Computed values

Calculations on C14H18N6 [P-1] with r²SCAN+rVV10 yield an electron density of states mass of 4.0 m_e, an effective density of conduction states at 300 K of 2e+20 per cm³, a distance to the next conduction band of 0.23 eV, a hole mass of 3.3 m_e, a hole density of states mass of 5.3 m_e and an effective density of valence states at 300 K of 3.1e+20 per cm³.
Calculations on YIr6Si4 [P-6m2] with DFT-r2SCAN yield a mean Bader charge (Y) of 1.84 e, a mean Bader charge (Ir) of -1.12 e and a mean Bader charge (Si) of 1.22 e.